Simulation summary

We ran r2SCAN+SOC on negative charge carriers (e⁻) in BiSrO2I (space group Cmcm) and found that its (S²σ/τ)_max at T = 300 K is 9.8 ×10¹⁰ W/(m K² s), its (S²σ/τ)_max at T = 600 K is 19 ×10¹⁰ W/(m K² s) and its (S²σ/τ)_max at T = 900 K is 27 ×10¹⁰ W/(m K² s). When hole transport in ZnCa2F6 (space group P2_1/c) is calculated with HSE06+SOC (remark: The holes are so heavy that they may hop rather than move in bands, which the calculation assumes), the (S²σ/τ)_max at T = 300 K is 4.0 ×10¹⁰ W/(m K² s), the (S²σ/τ)_max at T = 600 K is 2.9 ×10¹⁰ W/(m K² s) and the (S²σ/τ)_max at T = 900 K is 2.9 ×10¹⁰ W/(m K² s). When holes in Ta2Co2AlSb (space group I-42d) is calculated with r2SCAN+SOC (remark: The undoped crystal's own electrons and holes change the coefficient by 10 μV/K or more up to 10¹⁹ per cm³ at 900 K, and the second set's often at heavier doping and lower temperature too. Those values hang on the gap, and on giving electrons and holes the same relaxation time. HSE06 gives these bands a gap of 1.31 eV), the (S²σ/τ)_max at T = 300 K is 23 ×10¹⁰ W/(m K² s), the (S²σ/τ)_max at T = 600 K is 46 ×10¹⁰ W/(m K² s) and the (S²σ/τ)_max at T = 900 K is 55 ×10¹⁰ W/(m K² s). When electrons in MgHgSe2 (space group P3m1) is calculated with r2SCAN+SOC (remark: The undoped crystal's own electrons and holes change the coefficient by 10 μV/K or more up to 10¹⁸ per cm³ at 900 K, and the second set's often at heavier doping and lower temperature too. Those values hang on the gap, and on giving electrons and holes the same relaxation time. r2SCAN usually makes a gap too narrow. HSE06 gives these bands a gap of 1.03 eV), the (S²σ/τ)_max at T = 300 K is 1.2 ×10¹⁰ W/(m K² s), the (S²σ/τ)_max at T = 600 K is 3.2 ×10¹⁰ W/(m K² s) and the (S²σ/τ)_max at T = 900 K is 5.9 ×10¹⁰ W/(m K² s). We ran HSE06+SOC on negative charge carriers (e⁻) in cubic perovskite ZrSrO3 and found that its (S²σ/τ)_max at T = 300 K is 12 ×10¹⁰ W/(m K² s), its (S²σ/τ)_max at T = 600 K is 37 ×10¹⁰ W/(m K² s) and its (S²σ/τ)_max at T = 900 K is 73 ×10¹⁰ W/(m K² s). When negative charge carriers (e⁻) in Cu2BaP4 (space group Fddd) is calculated with HSE06+SOC, the (S²σ/τ)_max at T = 300 K is 3.9 ×10¹⁰ W/(m K² s), the (S²σ/τ)_max at T = 600 K is 12 ×10¹⁰ W/(m K² s) and the (S²σ/τ)_max at T = 900 K is 21 ×10¹⁰ W/(m K² s). When negative charge carriers (e⁻) in La3BO3S3 (space group P-1) is calculated with HSE06+SOC, the (S²σ/τ)_max at T = 300 K is 5.1 ×10¹⁰ W/(m K² s), the (S²σ/τ)_max at T = 600 K is 10 ×10¹⁰ W/(m K² s) and the (S²σ/τ)_max at T = 900 K is 15 ×10¹⁰ W/(m K² s). When negative charge carriers (e⁻) in CdCu2SiTe2Se2 (space group Fmm2) is calculated with r2SCAN+SOC (remark: The undoped crystal's own electrons and holes change the coefficient by 10 μV/K or more up to 10¹⁹ per cm³ at 900 K, and the second set's often at heavier doping and lower temperature too. Those values hang on the gap, and on giving electrons and holes the same relaxation time. r2SCAN usually makes a gap too narrow. HSE06 gives these bands a gap of 1.08 eV), the (S²σ/τ)_max at T = 300 K is 3.1 ×10¹⁰ W/(m K² s), the (S²σ/τ)_max at T = 600 K is 9.1 ×10¹⁰ W/(m K² s) and the (S²σ/τ)_max at T = 900 K is 18 ×10¹⁰ W/(m K² s). We ran HSE06+SOC on negative charge carriers (e⁻) in defect chalcopyrite In2ZnSe4 and found that its (S²σ/τ)_max at T = 300 K is 1.6 ×10¹⁰ W/(m K² s), its (S²σ/τ)_max at T = 600 K is 4.2 ×10¹⁰ W/(m K² s) and its (S²σ/τ)_max at T = 900 K is 7.6 ×10¹⁰ W/(m K² s). We ran HSE06+SOC on electrons in Y2TeS2 (space group Immm) and found that its (S²σ/τ)_max at T = 300 K is 13 ×10¹⁰ W/(m K² s), its (S²σ/τ)_max at T = 600 K is 39 ×10¹⁰ W/(m K² s) and its (S²σ/τ)_max at T = 900 K is 67 ×10¹⁰ W/(m K² s). When negative charge carriers (e⁻) in GeAsTe3 (space group P-31m) is calculated with HSE06+SOC, the (S²σ/τ)_max at T = 300 K is 9.6 ×10¹⁰ W/(m K² s), the (S²σ/τ)_max at T = 600 K is 28 ×10¹⁰ W/(m K² s) and the (S²σ/τ)_max at T = 900 K is 46 ×10¹⁰ W/(m K² s). When negative charge carriers (e⁻) in BiBaNa (space group P-62m) is calculated with r2SCAN+SOC (remark: The undoped crystal's own electrons and holes change the coefficient by 10 μV/K or more up to 10¹⁸ per cm³ at 900 K, and the second set's often at heavier doping and lower temperature too. Those values hang on the gap, and on giving electrons and holes the same relaxation time. r2SCAN usually makes a gap too narrow. HSE06 gives these bands a gap of 0.47 eV), the maximum power factor divided by relaxation time at 300 K with a Seebeck coefficient magnitude of at least 100 μV/K is 1.1 ×10¹⁰ W/(m K² s). We ran r2SCAN+SOC on electrons in luzonite Ga3AlAs4 (space group P-43m) and found that its maximum power factor divided by relaxation time at 300 K with a Seebeck coefficient magnitude of at least 100 μV/K is 6.0 ×10¹⁰ W/(m K² s) and its maximum power factor divided by relaxation time at 600 K with a Seebeck coefficient magnitude of at least 100 μV/K is 23 ×10¹⁰ W/(m K² s). When negative charge carriers (e⁻) in Rh2Th (space group P6_3/mmc) is calculated with HSE06+SOC, the (S²σ/τ)_max at T = 300 K is 0.071 ×10¹⁰ W/(m K² s), the (S²σ/τ)_max at T = 600 K is 0.76 ×10¹⁰ W/(m K² s) and the (S²σ/τ)_max at T = 900 K is 2.0 ×10¹⁰ W/(m K² s). We ran HSE06+SOC on hole transport in Ca3As2P (space group P-62m) and found that its (S²σ/τ)_max at T = 300 K is 3.9 ×10¹⁰ W/(m K² s), its (S²σ/τ)_max at T = 600 K is 13 ×10¹⁰ W/(m K² s) and its (S²σ/τ)_max at T = 900 K is 25 ×10¹⁰ W/(m K² s). When negative charge carriers (e⁻) in c-Na3SbS4 is calculated with r2SCAN+SOC, the maximum power factor divided by relaxation time at 300 K with a Seebeck coefficient magnitude of at least 100 μV/K is 5.8 ×10¹⁰ W/(m K² s). When holes in Na2ZnAlF7 (space group Imma) is calculated with r2SCAN+SOC, the (S²σ/τ)_max at T = 300 K is 9.7 ×10¹⁰ W/(m K² s), the (S²σ/τ)_max at T = 600 K is 17 ×10¹⁰ W/(m K² s) and the (S²σ/τ)_max at T = 900 K is 19 ×10¹⁰ W/(m K² s). When holes in Mg2TeO5 (space group C2/c) is calculated with r2SCAN+SOC, the (S²σ/τ)_max at T = 300 K is 11 ×10¹⁰ W/(m K² s), the (S²σ/τ)_max at T = 600 K is 19 ×10¹⁰ W/(m K² s) and the (S²σ/τ)_max at T = 900 K is 22 ×10¹⁰ W/(m K² s). When hole transport in CdAg2SiTeS3 (space group Cm) is calculated with HSE06+SOC, the (S²σ/τ)_max at T = 300 K is 12 ×10¹⁰ W/(m K² s), the (S²σ/τ)_max at T = 600 K is 28 ×10¹⁰ W/(m K² s) and the (S²σ/τ)_max at T = 900 K is 40 ×10¹⁰ W/(m K² s). We ran r2SCAN+SOC on negative charge carriers (e⁻) in Sr2NH (space group R-3m) and found that its (S²σ/τ)_max at T = 300 K is 11 ×10¹⁰ W/(m K² s), its (S²σ/τ)_max at T = 600 K is 31 ×10¹⁰ W/(m K² s) and its (S²σ/τ)_max at T = 900 K is 54 ×10¹⁰ W/(m K² s). When holes in PbTe (space group P63/mmc) is calculated with r2SCAN+SOC (remark: The undoped crystal's own electrons and holes change the coefficient by 10 μV/K or more up to 10²⁰ per cm³ at 300 K, up to 10²¹ at 600 K and up to 10²¹ at 900 K, and the second set's often at heavier doping and lower temperature too. Those values hang on the overlap, and on giving electrons and holes the same relaxation time. r2SCAN can close a real gap. HSE06 gives these bands no gap), the (S²σ/τ)_max at T = 600 K is 83 ×10¹⁰ W/(m K² s) and the (S²σ/τ)_max at T = 900 K is 130 ×10¹⁰ W/(m K² s). We ran r2SCAN+SOC on holes in Ba2YGaS5 (space group P-1) and found that its (S²σ/τ)_max at T = 300 K is 5.1 ×10¹⁰ W/(m K² s), its (S²σ/τ)_max at T = 600 K is 11 ×10¹⁰ W/(m K² s) and its (S²σ/τ)_max at T = 900 K is 15 ×10¹⁰ W/(m K² s). We ran r2SCAN+SOC on negative charge carriers (e⁻) in ZnCdSi2P4 (space group I-4) and found that its maximum power factor divided by relaxation time at 300 K with a Seebeck coefficient magnitude of at least 100 μV/K is 11 ×10¹⁰ W/(m K² s). We ran HSE06+SOC on negative charge carriers (e⁻) in NaKSe (space group Pnma) and found that its (S²σ/τ)_max at T = 300 K is 2.1 ×10¹⁰ W/(m K² s), its (S²σ/τ)_max at T = 600 K is 5.7 ×10¹⁰ W/(m K² s) and its (S²σ/τ)_max at T = 900 K is 10 ×10¹⁰ W/(m K² s). When negative charge carriers (e⁻) in TlC6OF5 (space group P-1) is calculated with r2SCAN+SOC, the (S²σ/τ)_max at T = 300 K is 3.5 ×10¹⁰ W/(m K² s), the (S²σ/τ)_max at T = 600 K is 9.5 ×10¹⁰ W/(m K² s) and the (S²σ/τ)_max at T = 900 K is 16 ×10¹⁰ W/(m K² s). We ran HSE06+SOC on electrons in La2HfN2Se2 (space group I4/mmm) and found that its (S²σ/τ)_max at T = 300 K is 8.0 ×10¹⁰ W/(m K² s), its (S²σ/τ)_max at T = 600 K is 19 ×10¹⁰ W/(m K² s) and its (S²σ/τ)_max at T = 900 K is 31 ×10¹⁰ W/(m K² s). When negative charge carriers (e⁻) in PdFeHf2Sb2 (space group I-42d) is calculated with r2SCAN+SOC (remark: The undoped crystal's own electrons and holes change the coefficient by 10 μV/K or more up to 10¹⁹ per cm³ at 900 K, and the second set's often at heavier doping and lower temperature too. Those values hang on the gap, and on giving electrons and holes the same relaxation time. HSE06 gives these bands a gap of 1.20 eV), the maximum power factor divided by relaxation time at 300 K with a Seebeck coefficient magnitude of at least 100 μV/K is 7.7 ×10¹⁰ W/(m K² s). When hole transport in Sn2Mg6Si (space group Immm) is calculated with r2SCAN+SOC (remark: The undoped crystal's own electrons and holes change the coefficient by 10 μV/K or more up to 10¹⁸ per cm³ at 300 K, up to 10¹⁹ at 600 K and up to 10²⁰ at 900 K, and the second set's often at heavier doping and lower temperature too. Those values, of which some even have their sign reversed, hang on the gap, and on giving electrons and holes the same relaxation time. r2SCAN usually makes a gap too narrow. HSE06 gives these bands a gap of 0.26 eV), the (S²σ/τ)_max at T = 300 K is 10 ×10¹⁰ W/(m K² s), the (S²σ/τ)_max at T = 600 K is 32 ×10¹⁰ W/(m K² s) and the (S²σ/τ)_max at T = 900 K is 59 ×10¹⁰ W/(m K² s). When negative charge carriers (e⁻) in Nb2S9 (space group P-1) is calculated with HSE06+SOC, the (S²σ/τ)_max at T = 300 K is 11 ×10¹⁰ W/(m K² s). We ran r2SCAN+SOC on negative charge carriers (e⁻) in BeCdTe2 (space group I-42d) and found that its (S²σ/τ)_max at T = 300 K is 17 ×10¹⁰ W/(m K² s), its (S²σ/τ)_max at T = 600 K is 53 ×10¹⁰ W/(m K² s) and its (S²σ/τ)_max at T = 900 K is 96 ×10¹⁰ W/(m K² s). When hole transport in InGeS3 (space group C2/m) is calculated with r2SCAN+SOC (remark: The undoped crystal's own electrons and holes change the coefficient by 10 μV/K or more up to 10¹⁹ per cm³ at 900 K, and the second set's often at heavier doping and lower temperature too. Those values hang on the gap, and on giving electrons and holes the same relaxation time. r2SCAN usually makes a gap too narrow. HSE06 gives these bands a gap of 1.41 eV), the (S²σ/τ)_max at T = 300 K is 12 ×10¹⁰ W/(m K² s), the (S²σ/τ)_max at T = 600 K is 20 ×10¹⁰ W/(m K² s) and the (S²σ/τ)_max at T = 900 K is 24 ×10¹⁰ W/(m K² s).